Calculated properties

Compound  Symmetry  Case  Method  Remark  Result  expt.
RbAu2P  Cmcm  -  r²SCAN+rVV10  -  band-gap shift per unit pressure -42.2 meV/GPa; theoretical slope of E_g versus the natural logarithm of volume 1.06 eV; theoretical hydrostatic deformation potential of the lowest direct gap (dE/d ln V) 0.61 eV; bulk modulus B 25.1 GPa  -
Cmcm NbB(111) on I-43d Th3P4(110)  -  -  r²SCAN+rVV10  -  shortest nearest-neighbour distance across the interface 1.97 angstrom; interface dipole (ID) 0.05 eV  -
silver bismuth diselenide  I4₁/amd  -  r²SCAN+rVV10  -  avg. Bader charge (Ag) 0.39 e; avg. Bader charge (Bi) 1.13 e; avg. Bader charge (Se) -0.76 e  -
Hf₃Cu₈  Pnma  -  r2SCAN meta-GGA  -  C_abs/V of a small sphere in water (400–700 nm) 17 μm²/μm³; C_abs/V of a small sphere in water (700–1350 nm) 4.3 μm²/μm³  -
h-boron nitride  P6₃/mmc  -  vdW-DF3-opt2  -  lowest optical-branch frequency at the BZ center (negative for an imaginary mode) 51.82 cm^-1  -
Ca₃UZr₂N₆  C2/m  -  r2SCAN meta-GGA  -  6d orbital population per U atom (occupied states) 2.0; band center ε_6d − E_F of occupied U states -4.62 eV; 5f orbital population per U atom (occupied states) 2.7; band center ε_5f − E_F of occupied U states -2.29 eV; 4d orbital population per Zr atom (occupied states) 2.1; band center ε_4d − E_F of occupied Zr states -4.14 eV  -
Pd2Pt5Al  I4/mmm  -  r2SCAN meta-GGA  -  Al NQCC (absolute value) 2.03 MHz; highest NQR transition frequency for Al 0.610 MHz  -
Sr2CaSnS4  P2/m  -  r²SCAN+rVV10  -  minimum Ca–S interatomic distance 2.89 angstrom; minimum Sn–S interatomic distance 2.93 angstrom; minimum Sr–S interatomic distance 2.96 angstrom  -
caesium dinitramide  Pca2₁  (010) facet, terminated by Cs over O, O and N  r2SCAN meta-GGA  -  surface energy per unit area 0.2 J m-2  -
KMgP₇  P3₁  -  r2SCAN meta-GGA  -  magnetization M 0.0 μ_B/atom  -
SrGa₂I₄  C2/m  -  r²SCAN with spin–orbit coupling  -  valence-band spin-splitting energy 0.00 meV; spin-splitting parameter α of the valence band 0.00 eV Å; SOC-induced conduction-band spin splitting 0.00 meV; linear spin-splitting coefficient of the conduction band 0.00 eV Å  -
Ca₂Ni₃PdGe₄  P4̄m2  -  r2SCAN meta-GGA  -  unscreened free-carrier plasma energy ħω_p 4.92 eV; lowest unscreened intraband plasma energy over electric-field directions 3.64 eV; lowest plasmon frequency 15.63 eV; plasmonic quality factor −ε_1/ε_2 at 633 nm 0.77; total solar absorptance of an opaque surface 35 %; visible light transmission (VLT) through a 10 nm film 40 %  -
4H-zinc monosulfide  -  +2.4% [112̄0] uniaxial strain, lateral dimensions fixed  HSE06 hybrid DFT  -  theoretical minimum direct band gap 3.291 eV  unstrained ZnS (4H, P63mc): band gap 3.85 eV
C₁₅H₈ClN₂O₃Re  C2/m  -  r²SCAN+rVV10  -  theoretical direct gap E_g,dir with spin-orbit coupling included 2.23 eV  -
D022 niobium trialuminide  I4/mmm  -  r2SCAN meta-GGA  -  formation energy from the elements -0.5 eV atom⁻¹  -
KAgCeF₆  P3̄  -  r2SCAN meta-GGA  -  formation energy from the elements -3.2 eV atom⁻¹  -
In₂Sn  P3̄m1  (101̄0) facet  r²SCAN+rVV10  -  surface energy per unit area 0.5 J m-2  -
ZnVF5  C2/c  -  r²SCAN+U shifted to the HSE06 gap  -  n (E ∥ c, λ = 589 nm) 1.49; refractive index along the b axis at 589 nm 1.56; refractive index n at 589 nm for polarisation normal to (100) 1.57  -
VMo₄Si₃  I4/mcm  -  r2SCAN meta-GGA  -  elastic shear modulus 134 GPa; elastic modulus (E) 340 GPa; transverse contraction ratio 0.27; crystallographic density D_x 7.76 g cm⁻³; bulk modulus B 250 GPa; universal elastic anisotropy index 0.03  -
GdYO₂(OH)₂  Pm  -  r²SCAN shifted to the HSE06 gap  -  photon energy hν at the 1 per micron onset of direct absorption 6.13 eV; theoretical onset–gap separation (E_onset − E_gap) 0.50 eV; photon energy hν at the 10 per micron onset of direct absorption 6.35 eV; direct contribution to the absorption coefficient at 589 nm 0.00 per μm; theoretical maximum power conversion efficiency of a 0.5 μm thick solar cell from direct absorption 0.0 %  -
Al5PAs3Sb  Imm2  -  HSE06 hybrid DFT  -  volume 24 Å3/atom  -
BaNi₂Al₉  P6/mmm  -  r2SCAN meta-GGA  -  electronic DOS at the Fermi energy 0.32 per eV per atom  -
Tl3Pb2SbS6  C2/m  -  r²SCAN+rVV10  -  EFG V_zz (Pb) 6.63 ×10²¹ V/m²; asymmetry parameter η of the Pb EFG tensor 0.40; EFG V_zz (Sb) 5.83 ×10²¹ V/m²; asymmetry parameter η of the Sb EFG tensor 0.19; Sb NQCC (absolute value) 76.5 MHz; highest NQR transition frequency for Sb 22.8 MHz  -
NbP2S8  P-4n2  -  r2SCAN meta-GGA  -  cutoff MFP giving half of the total lattice thermal conductivity at 300 K by the BTE with the r2SCAN meta-GGA 42.5 nm; 4ph scattering rate Γ_4ph normalised by the total rate for heat-carrying modes at 300 K (BTE with r2SCAN force constants) 14.8 %  -
itsiite (Ba₂CaSi₄B₂O₁₄)  -  -  r2SCAN meta-GGA  -  ordinary refractive index 1.637; refractive index for light polarized along the c axis 1.630  -
Ca2Hf7O16  R-3  Li on Ca's site, in the growth that favours it most  r²SCAN with HSE06 band edges  further charges may be stable  defect formation enthalpy with the Fermi energy at midgap 0.25 eV  -
manganese(II) molybdate  I4̄  -  r²SCAN+U+rVV10  -  electron effective mass in the ab plane 4.8 m_e; electron m* (∥ c) 2.7 m_e  -
ordered Cs₀.₅Li₀.₅Cl  C2/c  -  r²SCAN+rVV10  -  5p orbital population per Cs atom (occupied states) 6.0; centre of gravity of the occupied Cs 5p states with respect to the top of the valence band -5.92 eV; 3p orbital population per Cl atom (occupied states) 5.8; centre of gravity of the occupied Cl 3p states with respect to the top of the valence band -0.72 eV  -
AuV2S4  Imm2  -  r2SCAN meta-GGA  -  vibrational Helmholtz energy A_vib at 50 K 48 meV/atom; vibrational Helmholtz energy A_vib at 100 K 46 meV/atom; vibrational Helmholtz energy A_vib at 200 K 33 meV/atom; vibrational Helmholtz energy A_vib at 298 K 11 meV/atom; vibrational Helmholtz energy A_vib at 600 K -95 meV/atom; vibrational Helmholtz energy A_vib at 1000 K -294 meV/atom  -
AgHgSCl  Pmma  -  BEEF-vdW  -  formation energy from the elements -0.4 eV atom⁻¹  -
NiPdO3  R-3  (01-12) surface, ending in 2 O over Ni, from the bulk band edges  r²SCAN+U  -  surface electron affinity χ 4.8 eV  -
ZrCoSn  P6̄2m  (0001) facet, terminated by Co₂Sn₃ over Zr₃Co and, on the other side, terminated by Zr₃Co over Co₂Sn₃  r2SCAN meta-GGA  -  avg. surface energy γ_s 1.89 J m-2; mean tensile surface stress τ (in-plane average) 0.9 N/m  -